Calculated properties

formula & space group & theory & result \\
\hline
In$_{4}$PAs$_{3}$ & Cmmm & SevenNet-l3i5 (machine-learned potential) & unit-cell volume 371.6 Å³; number of formula units Z 2; volume per atom 23.22 Å³ \\
B2 MnNi & Pm-3m & DFT (PBEsol) & unit-cell volume (2 atoms) 23.62 Å³ \\
WSTe & R3m & BEEF-vdW & unit-cell volume (hexagonal axes, 18 atoms) 417.2 Å³ \\
silver magnesium gallium selenide AgMg$_{6}$GaSe$_{8}$ & P$\bar{4}$2m & DFT (r2SCAN) & unit-cell volume 415.0 Å³; number of formula units Z 1 \\